We ran PBEsol on CsF2 in I4/mmm ([110], [001] shear strain component = +5.4%) (remark: doubtful: the differences between the cells may be largely numerical noise or rounding; without LO-TO splitting) and found that its ω_max(Γ) is 302 1/cm. When YHfRh2(110) surface in P4/mmm (top layer YHfRh2, then YHfRh2) is calculated with r²SCAN, the Δz of surface Y (positive away from the slab center) is 0.34 Å, the Δz of surface Hf (positive away from the slab center) is -0.06 Å and the Δz of surface Rh (positive away from the slab center) is -0.19 Å. We ran r2SCAN+rVV10 on KPbInBr6 in P-31c and found that its electron density-of-states effective mass is 2.3 m_0, its effective density of states at the conduction band edge at 300 K is 8.7e+19 cm⁻³, its CB1–CB2 separation is 0.00 eV, its mh* is 6.8 m_0, its hole density-of-states effective mass is 12 m_0 and its effective density of states for holes at T = 300 K is 1.1e+21 cm⁻³. When NbPt2 in Immm (at T = 300 K) is calculated with r²SCAN, the third-order force as a percentage of the second-order force for classical thermal displacements is 15, the 4ph percentage of the scattering rate of heat-carrying modes is 10 and the percentage of lattice thermal conductivity from wave-like tunnelling is 1. When Sr2Tc2Si2C in C2/m is calculated with r²SCAN, the zz component of the Sr electric-field-gradient tensor in its principal axis system is -1.52 ×10²¹ V/m², the ηQ(Sr) is 0.58, the magnitude of the Sr quadrupole coupling constant is 11.2 MHz, the max. NQR freq. (Sr) is 1.82 MHz, the zz component of the Tc electric-field-gradient tensor in its principal axis system is 5.18 ×10²¹ V/m² and the ηQ(Tc) is 0.92. We ran r²SCAN on MgTiNi2Sn2 in R3m and found that its abs. cross section per particle volume (small sphere in water, 400–700 nm) is 11 μm²/μm³ and its abs. cross section per particle volume (small sphere in water, 700–1350 nm) is 6.7 μm²/μm³. We ran DD-RSH-CAM on a Co-on-C substitution (Co_C) in 4H-silicon carbide (2a site at (0, 0, 0.19)) (remark: further charges may be stable) and found that its lattice relaxation energy for hole capture by the +1 charge state is 0.60 eV, its ⟨ħω⟩ (h⁺ capture, initial q = +1) is 71 meV and its lower limit of the Huang-Rhys parameter for hole capture at q = +1 is 8.4. When SrMgPO4F in C2/c is calculated with r²SCAN, the minimum optical phonon frequency ω_min at the Γ point (imaginary modes negative) is 54.70 1/cm, the average high-frequency dielectric constant is 2.608 and the static refractive index n(0) averaged over directions is 1.615. We ran rev-vdW-DF2 on NbS in P-6m2 (+2% biaxial strain in the (10-10) plane) (remark: without LO-TO splitting) and found that its ω_max(Γ) is 340 1/cm. When Nb2Zr4B3C in C2 is calculated with PBEsol, the minimum optical phonon frequency ω_min at the Γ point (imaginary modes negative) is 126.1 1/cm. We ran r²SCAN on Sr5Ag2O8 in I4/mmm and found that its √⟨u_c²⟩ of Ag at 298 K is 0.078 Å, its rms displacement of Ag perpendicular to c at 298 K is 0.070 Å, its √⟨u_c²⟩ of Sr at 298 K is 0.091 Å, its rms displacement of Sr perpendicular to c at 298 K is 0.090 Å, its √⟨u_c²⟩ of O at 298 K is 0.096 Å and its rms displacement of O perpendicular to c at 298 K is 0.089 Å. We ran rev-vdW-DF2 on HfSSe in P3m1 (-2.4% biaxial strain in the (0001) plane) and found that its minimum optical phonon frequency ω_min at the Γ point (imaginary modes negative) is 24.13 1/cm. We ran MS2 on ScPd2Li in Fm-3m and found that its electronic DOS in a window of about ±0.2 eV centered on the Fermi energy is 0.504 states/eV per atom and its average band velocity magnitude at EF is 5.267 10⁵ m/s. When TiAg3Zn4 in P4/mmm is calculated with r²SCAN, the bulk modulus is 109 GPa. When CrAmS3 in Pnma is calculated with r²SCAN, the Cr 3d projected DOS at the Fermi level (states/eV per Cr atom) is 0.25, the Am 6d projected DOS at the Fermi level (states/eV per Am atom) is 0.12, the Am 5f projected DOS at the Fermi level (states/eV per Am atom) is 2.53 and the S 3p projected DOS at the Fermi level (states/eV per S atom) is 0.30. When IrPtSi2 in Pmc21 is calculated with r²SCAN, the bulk modulus is 213 GPa.